Calculated properties

When Cr₂RhB₂ (space group Immm, no. 71) is calculated with r²SCAN, the unscreened plasma energy of free electrons is 2.38 eV, the least unscreened plasma energy over polarisations is 2.03 eV, the lowest plasmon is 23.60 eV, the sunlight absorbed by an opaque piece is 45 %, the daylight through a 10 nm film is 13 % and the width of hyperbolic range is 0.00 eV.
We ran HSE on Ag vacancy in Ag2HgGeS4 (space group Pc) (site 2a at 0.23 0.32 0.75) and found that its transition level above valence band (+1/-1) is 0.16 eV and its transition level below conduction band (+1/-1) is 1.38 eV.
When Rb₂Te₂ (space group P-62m, no. 189) is calculated with r2SCAN+rVV10, the mean electron mass is 0.28 electron masses.
We ran r2SCAN+rVV10 with HSE06 band edges on Zn_Te in ZnBeTe₂ (space group Pmn2₁, no. 31) (2a position (0, 0.1, 0.38), optimal growth conditions for forming this defect) and found that its formation energy with Fermi level in mid gap is 2.88 eV.
We ran r2SCAN with spin–orbit coupling on Hf₂Se₃S₃ (space group Pm, no. 6) (remark: The undoped crystal's own electrons and holes change the coefficient by 10 μV/K or more up to 10¹⁸ per cm³ at 600 K and up to 10¹⁹ at 900 K, and the second set's often at heavier doping and lower temperature too. Those values hang on the gap, and on giving electrons and holes the same relaxation time. r2SCAN usually makes a gap too narrow. HSE06 gives these bands a gap of 1.21 eV) and found that its undoped Seebeck coefficient (600 K) is -93 μV/K and its undoped Seebeck coefficient (900 K) is -115 μV/K.
When Ca₂In₃Sn₄ (space group C2/m, no. 12) is calculated with r²SCAN, the states at the Fermi level per eV per atom of its element (Ca 3d) is 0.31, the states at the Fermi level per eV per atom of its element (In 5s) is 0.092, the states at the Fermi level per eV per atom of its element (In 5p) is 0.22, the states at the Fermi level per eV per atom of its element (Sn 5s) is 0.052 and the states at the Fermi level per eV per atom of its element (Sn 5p) is 0.35.
We ran r2SCAN+rVV10 on AgBi2Se4 (space group C2/m) and found that its mean interband ε2 from 800 to 2500 nm is 9.0.
We ran HSE06 with spin–orbit coupling on hole carriers in AgTaF₆ (space group R-3, no. 148) (remark: The holes are so heavy that they may hop rather than move in bands, which the calculation assumes) and found that its highest power factor over relaxation time (300 K) is 19 ×10¹⁰ W/(m K² s), its highest power factor over relaxation time (600 K) is 16 ×10¹⁰ W/(m K² s) and its highest power factor over relaxation time (900 K) is 13 ×10¹⁰ W/(m K² s).
When Bi₄Si₃O₁₂ (space group I-43d, no. 220) is calculated with GGA-PBE, the isotropic shear modulus is 48.5 GPa, the isotropic Young's modulus is 112 GPa, the isotropic Poisson's ratio is 0.152, the elastic constant C11 is 121 GPa, the elastic constant C12 is 19.7 GPa and the elastic constant C13 is 19.7 GPa.
We ran HSE on Hᵢ in tetragonal BaSnF₄ and found that its transition level above valence band (+1/-1) is 2.76 eV and its transition level below conduction band (+1/-1) is 1.64 eV.
When Li₂In₂GeSe₆ (space group Cc, no. 9) is calculated with r2SCAN and r2SCAN+rVV10, the static permittivity is 9.9.
We ran r²SCAN on La2MgRh4Bi3 (space group P-4m2) and found that its interband ε2 (0.5 eV) is 60, its interband ε2 (0.75 eV) is 37, its interband ε2 (1 eV) is 32, its interband ε2 (1.25 eV) is 20, its interband ε2 (1.5 eV) is 14 and its interband ε2 (2 eV) is 18.
When KGd₂CuS₄ (space group Cmcm, no. 63) (temp. 600 K) is calculated with r²SCAN, the lattice thermal conductivity within one 100 nm grain (a) is 1.7 W/(m K), the lattice thermal conductivity within one 100 nm grain (b) is 0.77 W/(m K) and the lattice thermal conductivity within one 100 nm grain (c) is 0.92 W/(m K).
We ran r2SCAN+rVV10 on Cs₃PaPu₂S₆ (space group C2/m, no. 12) and found that its shear modulus is 23.6 GPa, its Young's modulus is 59.3 GPa, its Poisson ratio is 0.25, its density is 6.02 g/cm³, its hydrostatic bulk modulus is 40.2 GPa and its universal anisotropy index is 1.1.
Measurements on bulk InP (sphalerite, F-43m) find a band gap of 1.35 eV (at Γ). We ran HSE12s on the (110) surface of zinc-blende InP (space group F-43m) (14.5 Å film) and found that its theoretical band gap is 1.74 eV.
We ran HSE06 with spin–orbit coupling on electron carriers in Cu₃VO₄ (space group I-42m, no. 121) and found that its highest power factor over relaxation time (with a coefficient of at least 100 microvolt per K, 300 K) is 3.4 ×10¹⁰ W/(m K² s).
When amorphous Hf62Y38 oxide is calculated with r2SCAN with HSE06's shift (remark: a learned potential made the glass), the theoretical Tauc gap is 5.533 eV and the refractive index at 633 nm is 2.050.
When Dy₃BiO₇ (space group Cmcm, no. 63) is calculated with HSE (remark: 4f levels left out), the theoretical least direct gap is 3.02 eV, the theoretical band gap with spin-orbit coupling is 2.76 eV and the theoretical least direct gap with spin-orbit coupling is 3.04 eV.
We ran r²SCAN on the (021) face of Zr₃Fe₂Si₃ (space group Cmcm, no. 63) (Zr termination above Si) and found that its surface energy is 2.16 J/m².
We ran r2SCAN+U on Na₈Mn₄O₁₁ (space group P1, no. 1) and found that its mean Bader basin volume (Na) is 7.9 Å³, its mean Bader basin volume (Mn) is 8.8 Å³ and its mean Bader basin volume (O) is 14.3 Å³.
When In₃Al₄As₄Bi₃ (space group R3m, no. 160) (under 4 GPa) is calculated with r²SCAN, the change in volume is -6.337 %.
When a sheet of ScPS4 (space group P-1) (1 layer) is calculated with PET-OMat-S+D3(BJ) (machine-learned potential), the cleavage energy is 0.31 J/m².
We ran r2SCAN+rVV10 on the bismuth telluride/germanium diiodide vdW heterojunction and found that its binding energy is 11.38 meV/Å², its spacing is 3.71 Å and its interface dipole is 0.07 eV.
We ran r2SCAN with spin–orbit coupling on hole carriers in CaPtTeO₆ (space group P312, no. 149) (remark: The holes are so heavy that they may hop rather than move in bands, which the calculation assumes) and found that its highest power factor over relaxation time (300 K) is 14 ×10¹⁰ W/(m K² s), its highest power factor over relaxation time (600 K) is 14 ×10¹⁰ W/(m K² s) and its highest power factor over relaxation time (900 K) is 13 ×10¹⁰ W/(m K² s).
When electron carriers in Ba₂AgScO₄ (space group P4/mmm, no. 123) is calculated with HSE06 with spin–orbit coupling, the Seebeck coefficient at 600 K (doping 1e+18 per cm³) is -694 μV/K, the Seebeck coefficient at 600 K (doping 1e+19 per cm³) is -496 μV/K, the Seebeck coefficient at 600 K (doping 1e+20 per cm³) is -299 μV/K and the Seebeck coefficient at 600 K (doping 1e+21 per cm³) is -114 μV/K.
When LaNi₄Ga (space group Cmmm, no. 65) is calculated with r²SCAN, the colour CIELAB (L*) is 82, the colour CIELAB (a*) is -2, the colour CIELAB (b*) is 6 and the colour CIELAB (C*) is 6.
We ran GGA-PBEsol on Cu₂GeS₃ (space group Imm2, no. 44) (-1.5% strain applied along the [010] axis) and found that its volume is 17.8 Å³ per atom.
We ran r2SCAN+rVV10 on Ca₃GeSe₄ (space group Pmm2, no. 25) and found that its rms displacement at 298 K (Ca, a) is 0.095 Å, its rms displacement at 298 K (Ca, b) is 0.098 Å, its rms displacement at 298 K (Ca, c) is 0.097 Å, its rms displacement at 298 K (Ge, a) is 0.129 Å, its rms displacement at 298 K (Ge, b) is 0.167 Å and its rms displacement at 298 K (Ge, c) is 0.114 Å.
When Y₆Co₂Cu (space group Immm, no. 71) is calculated with r²SCAN, the net moment is 0.00 μB per atom.
When HfNiAl5 (space group P4/mmm) is calculated with PET-OMat-S (machine-learned potential), the volume is 16.2 Å³ per atom.
We ran r2SCAN+rVV10 on the anti-PbCl2-type cesium sulfide (001)/perovskite calcium stannate (010) interface and found that its work of separation is 0.796 J/m², its shortest distance across is 2.56 Å and its interface dipole is -2.12 eV.
We ran r2SCAN+rVV10 on C₇H₁₃O₈N (space group P1, no. 1) and found that its energy above hull is 149 meV/atom, its cohesive energy is 4.56 eV/atom and its density is 1.63 g/cm³.